Crystal, Space group, Functional, Remark, Highest optical phonon frequency at Γ [cm⁻¹]
Hg4SiGe3, R3m, DFT (r2SCAN), without LO-TO splitting, 416